Calculated properties

- Zr5Zn4Ga intermetallic (space group P4/mmm, tetragonal), (110) slab, d_slab = 8.7 Å: PBEsol E_surf 1.74 J/m²
- half-Heusler MgPtSb (space group F-43m): r2SCAN number of 5d electrons per platinum atom in filled states 9.3, occupied Pt 5d band center relative to the Fermi level -3.56 eV, number of 5s electrons per antimony atom in filled states 1.7, occupied Sb 5s band center relative to the Fermi level -9.80 eV, number of 5p electrons per antimony atom in filled states 3.9, occupied Sb 5p band center relative to the Fermi level -3.55 eV
- K2LiP (potassium lithium phosphide) (space group Cmcm, orthorhombic): r2SCAN+rVV10 shifted to the HSE06 gap calculated offset of the absorption onset above the band gap 0.33 eV, optical absorption edge at 10 μm⁻¹ (direct transitions only) 2.63 eV, direct absorption coefficient at 589 nm 3.9 per μm, theoretical maximum power conversion efficiency of a 0.5 μm thick solar cell from direct absorption 19.4 %
- SrAg2Al intermetallic (space group P6_3/mmc, hexagonal): r2SCAN real part ε_1 of the complex permittivity for 633 nm light -5.8, Im(ε) at 633 nm 7.8
- HfZr (space group P-6m2), +3% biaxial strain in the (0001) plane, other dimensions held: r2SCAN calculated electronic band gap 0.00 eV
- Sc2Ni12P7 (scandium nickel phosphide) (space group P-6, hexagonal): r2SCAN K_0 195 GPa
- Li2SrCl4 (lithium strontium chloride) (space group I-42d, tetragonal): r2SCAN energy above hull (E_hull) 36 meV/atom, energy of cohesion 3.82 eV per atom, mass density 2.48 g/cc
- ringwoodite (Mg2SiO4), temperature: 300: PET-OMAD, anharmonic (SCPH), static frequency at 300 K, on a structure that the potential relaxed and DFT didn't static-limit frequency of the softest q = 0 optical phonon at room temperature from SCPH with a machine-learned force field 194 cm^-1
- MgTi8O16 (magnesium titanium oxide) (space group P1, triclinic): HSE06 max abs(m) in Ti atomic spheres 0.62 μB
- BaPtZn2 (space group Cmcm): r2SCAN mass density 8.22 g/cc, decomposition energy (negative if stable) -2 meV/atom, energy of cohesion 3.26 eV per atom, N(E_F) 0.44 per eV per atom
- interface of InxGa1−xP (x = 0.125) with GaAs1−xPx (x = 0.875), pseudomorphic on GaP(001): HSE06 + SOC conduction-band edge of GaAs0.125P0.875 above that of In0.125Ga0.875P 0.0243 eV, valence-band edge of In0.125Ga0.875P above that of GaAs0.125P0.875 -0.0356 eV, calculated energy gap of In0.125Ga0.875P 2.11 eV, calculated energy gap of GaAs0.125P0.875 2.09 eV
- CoV2S4 (cobalt vanadium sulfide) (space group C2/m, monoclinic): r2SCAN calculated VBM-to-CBM gap of the insulating spin channel 0.65 eV
- V2Ni3B2 (vanadium nickel boride) (space group Cmmm, orthorhombic): r2SCAN unsigned quadrupole coupling constant (QCC) of B 0.073 MHz, position of the highest-frequency peak in the boron NQR spectrum 0.040 MHz
- Hf4AuZnC2 (hafnium gold zinc carbide) (space group P-6m2, hexagonal), O_{C} center, 1/8 substitution: PBEsol substitution energy -3.25 eV
- KAgMgCl4 (space group P21/m): r2SCAN+rVV10 electron effective mass m* 0.46 mₑ
- Cs2SiF6 (space group Fm-3m, cubic): r2SCAN net spin moment 0.00 μB per atom
- Ti3Nb2Si4 (titanium niobium silicide) (space group P2_1/c, monoclinic): r2SCAN small-sphere absorption in water over the 400–700 nm range 15 μm²/μm³, small-sphere absorption in water over the 700–1350 nm range 4.7 μm²/μm³
- LaZnInSe3 (lanthanum zinc indium selenide) (space group Pnma, orthorhombic): r2SCAN+rVV10 shifted to the HSE06 gap calculated offset of the absorption onset above the band gap 0.15 eV, optical absorption edge at 10 μm⁻¹ (direct transitions only) 2.74 eV, direct absorption coefficient at 589 nm 3.9 per μm, theoretical maximum power conversion efficiency of a 0.5 μm thick solar cell from direct absorption 25.1 %
- CsYZn2Cl8 (space group R-3): r2SCAN+rVV10 volume per atom 26.9 Å³/atom
- Cs2MgBrClI2 (space group Immm, orthorhombic): r2SCAN electron effective mass m* 0.41 mₑ
- Sr2ZnGa4Ge3 (strontium zinc gallium germanide) (space group P-4m2, tetragonal), Zn_{Ge}^{0} center (5-fold site), 30-atom simulation cell, with respect to the elemental phases: r2SCAN+SOC (remark: doubtful: it includes the strain energy of another functional's geometry) ΔE_f -0.06 eV
- ScPtGa intermetallic (space group Pnma, orthorhombic): r2SCAN elastic constant C11 141 GPa, elastic constant C12 97.3 GPa, elastic constant C13 103 GPa, elastic constant C22 244 GPa, elastic constant C23 132 GPa, elastic constant C33 228 GPa
- La2PdPt6B (space group R-3m): r2SCAN unsigned quadrupole coupling constant (QCC) of Pd 183 MHz, position of the highest-frequency peak in the palladium NQR spectrum 55.0 MHz, quadrupole asymmetry parameter for boron 0.00, position of the highest-frequency peak in the boron NQR spectrum 0.078 MHz
- AgBi2RhO6 (silver bismuth rhodium oxide) (space group R3, rhombohedral), electron transport: r2SCAN + SOC (remark: The undoped crystal's own electrons and holes change the coefficient by 10 μV/K or more up to 10¹⁹ per cm³ at 300 K, up to 10²⁰ at 600 K and up to 10²⁰ at 900 K, and the second set's often at heavier doping and lower temperature too. Those values hang on the gap, and on giving electrons and holes the same relaxation time. r2SCAN usually makes a gap too narrow. HSE06 gives these bands a gap of 0.86 eV) S (300 K, doping 1e+18 cm⁻³) -296 uV/K, S (300 K, doping 1e+19 cm⁻³) -370 uV/K, S (300 K, doping 1e+20 cm⁻³) -193 uV/K, S (300 K, doping 1e+21 cm⁻³) -63 uV/K
- CsPd2Hg intermetallic (space group R-3m, rhombohedral): r2SCAN width of the hyperbolic frequency range 0.69 eV, mean imaginary dielectric constant ε₂ due to interband transitions at wavelengths of 800 to 2500 nm 5.7
- Hf6ON (space group R-3, rhombohedral): r2SCAN Hf-projected mean phonon frequency 128 cm^-1, O-projected mean phonon frequency 415 cm^-1, N-projected mean phonon frequency 512 cm^-1
- C10H14F3NO3S (space group P2_1, monoclinic): r2SCAN+rVV10 m_e* (DOS) 19 mₑ, effective conduction band density of states (300 K) 2.1e+21 cm⁻³, CB1–CB2 separation 0.00 eV, hole effective mass 4.9 mₑ, effective hole mass for density of states calculations 6.1 mₑ, effective density of states in the valence band at room temperature 3.8e+20 cm⁻³
- Sc2HfZrN4 (space group P4/mmm), 1 + 1 superlattice: PBEsol calculated electronic band gap 0.00 eV
- Rh2NiInC (rhodium nickel indium carbide) (space group P4/mmm, tetragonal): r2SCAN density of electronic states g(E) within roughly 0.4 eV on either side of the Fermi level 0.559 states/eV per atom
- Ba4Rh3Cu (space group Pmm2): r2SCAN product of resistivity and electron mean free path along the least favourable axis 172 ×10⁻¹⁶ Ω m², transport spin polarisation -2 %
- orthorhombic YAlO3, H_{i} center, defect formation energy minimized over growth conditions: r2SCAN with HSE06 band edges formation energy with the Fermi level at midgap 2.49 eV
- C14H6AgN7O3 (space group Cm): r2SCAN+rVV10 elastic constant C11 21.8 GPa, elastic constant C12 16.4 GPa, elastic constant C13 8.8 GPa, elastic constant C22 17.0 GPa, elastic constant C23 14.0 GPa, elastic constant C33 27.2 GPa